DFT results

* orthorhombic HgSnS (space group Pmn2_1): DFT-PBEsol volume of the unit cell (Z = 2) 159.3 Å³
* monoclinic TeSe2 (space group C2): r2SCAN+D3(BJ) volume of the unit cell 174.0 Å³, number of atoms in the cell 6
* Au3PTe2S2 (space group Pc): DFT-PBEsol volume of the unit cell (16 atoms) 411.6 Å³, volume per atom 25.72 Å³
* cubic Cu4NH (space group P-43m): PBE+D3 volume of the unit cell (6 atoms) 65.06 Å³
* rhombohedral ScSbSe3 (space group R3m): r2SCAN+rVV10 volume of the unit cell (hexagonal axes, 15 atoms) 383.2 Å³, volume per atom 25.55 Å³
* tetragonal CdSn2Se3 (space group I4/mmm): DFT-PBEsol volume of the unit cell (12 atoms) 301.2 Å³
* orthorhombic Pd3Te2 (space group Cmcm): BEEF-vdW volume of the unit cell (Z = 4) 413.4 Å³
* Hg3Te2S (space group Imm2): HSEsol volume of the unit cell 369.4 Å³, number of formula units Z 2
* trigonal Ge3SSe2 (space group P-3m1): DFT-PBEsol volume of the unit cell 123.9 Å³, number of formula units Z 1
* orthorhombic TaIr (space group Cmcm): r2SCAN+rVV10 volume of the unit cell (Z = 4) 130.0 Å³, volume per atom 16.25 Å³
* tetragonal BaIn2 (space group P4/nmm): DFT-PBEsol volume of the unit cell (6 atoms) 199.1 Å³
* monoclinic Cd4Se3S (space group Cm): DFT-PBEsol volume of the unit cell 444.6 Å³, number of formula units Z 2